Computed values

GGA-PBEsol predicts that a (100)-oriented slab of Fe2Pt2Ni5 (roughly 12 angstroms thick, using the ordered phase's crystallographic axes, outermost nickel atoms replaced by cobalt) has a mean nearest-neighbour distance of 2.431 Å, a vertical distance between the top and bottom atoms of 10.42 Å and a distance from a substituted site to the nearest host atom in the film of 2.320 Å.
r2SCAN+DMFT at 600 K with a fixed double counting, paramagnetic gives Fe14CoSi (Cmmm) a paramagnetic DMFT band gap of 0.0 eV, a maximum root-mean-square z component of the instantaneous local moment in DMFT of 2.42 μ_B and a largest screened local moment along one axis from paramagnetic DMFT of 1.94 μ_B.
r²SCAN gives tantalum at a substitutional site (16-fold site) in Nb (niobium) (P63/mmc) (1-in-36 replacement) an a of 5.476 Å, a cell length c of 8.645 Å, a mean distance between the dopant and its 16 nearest neighbours of 3.201 Å and an atomic volume change ΔΩ/Ω_0 of -0.086 %.
r²SCAN gives Sr2Rh4Sb3As (P-4m2) a density of states at the Fermi level of 0.49 per eV per atom.
r2SCAN+rVV10 predicts that the C2/c PrNbO4(22-1)/R-3m RbLuS2(0001) interface has a W_sep of 0.24 J m⁻², a shortest interatomic distance across the interface of 2.91 Å and an interfacial dipole shift of 1.44 eV.
HSE predicts that Er(IO3)3 (P21/c) (remark: 4f levels left out) has a theoretical E_g^dir of 5.16 eV, a theoretical E_gap with SO coupling of 5.06 eV and a theoretical lowest direct bandgap including spin-orbit interaction of 5.06 eV.
r²SCAN gives AuAlWO6 (P21/m) a formation enthalpy of -1.92 eV/atom.
r2SCAN+rVV10 gives SrCa2Bi2 (P-3m1) an rms thermal displacement of Sr atoms parallel to c at 298 K of 0.117 Å, a r.m.s. amplitude of thermal vibration of Sr transverse to the c-axis at T = 298 K of 0.126 Å, an rms thermal displacement of Ca atoms parallel to c at 298 K of 0.132 Å, a r.m.s. amplitude of thermal vibration of Ca transverse to the c-axis at T = 298 K of 0.117 Å, an rms thermal displacement of Bi atoms parallel to c at 298 K of 0.123 Å and a r.m.s. amplitude of thermal vibration of Bi transverse to the c-axis at T = 298 K of 0.110 Å.